Calculated properties

DFT-r2SCAN run on BaSn4(PO4)6 (R-3) finished: isochoric specific heat at 298 K = 0.480 J/(g K)
r²SCAN+U run on ScIn₂CrO₆ (#146) finished: isochoric specific heat at 298 K = 0.454 J/(g K)
DFT-r2SCAN run on Th₂N₂S (#164) finished: isochoric specific heat at 298 K = 0.201 J/(g K)
DFT-r2SCAN run on orthorhombic ZnSiN₂ (#33) finished: isochoric specific heat at 298 K = 0.516 J/(g K)
DFT-r2SCAN run on LaAg₂O₄ (#15) finished: isochoric specific heat at 298 K = 0.348 J/(g K)
r²SCAN+U run on Fe₂P₂O₇ (#14) finished: isochoric specific heat at 298 K = 0.636 J/(g K)
DFT-r2SCAN run on ordered CdSn₀.₅Ge₀.₅P₂ (#82) finished: isochoric specific heat at 298 K = 0.332 J/(g K)
r²SCAN+rVV10 run on Ba₂GeTe₂Se₂ (#11) finished: isochoric specific heat at 298 K = 0.222 J/(g K)
DFT-r2SCAN run on Ag₂HgSiSeS₃ (#8) finished: isochoric specific heat at 298 K = 0.293 J/(g K)
r²SCAN+rVV10 run on Rb₂SnCl₆ (#225) finished: isochoric specific heat at 298 K = 0.424 J/(g K)
r²SCAN+U run on SrCaFe(PO₄)₂ (#2) finished: isochoric specific heat at 298 K = 0.599 J/(g K)
DFT-r2SCAN run on NaP (P212121) finished: isochoric specific heat at 298 K = 0.846 J/(g K)